First-principles data

Ge50Si6Sb14S30 glass
functional: r²SCAN+rVV10
remark: a learned potential made the glass
harmonic heat capacity (500 K): 0.373 J/(g K)
harmonic heat capacity (600 K): 0.376 J/(g K)

Si62H38 glass (density 1.868 g/cm³)
functional: r²SCAN+rVV10
remark: a learned potential made the glass
harmonic heat capacity (500 K): 1.09 J/(g K)
harmonic heat capacity (600 K): 1.14 J/(g K)

78Al2O3·22Y2O3 glass
functional: r²SCAN+rVV10
remark: a learned potential made the glass
harmonic heat capacity (100 K): 0.213 J/(g K)
harmonic heat capacity (150 K): 0.355 J/(g K)
harmonic heat capacity (200 K): 0.477 J/(g K)
harmonic heat capacity (250 K): 0.575 J/(g K)
harmonic heat capacity (300 K): 0.652 J/(g K)
harmonic heat capacity (400 K): 0.756 J/(g K)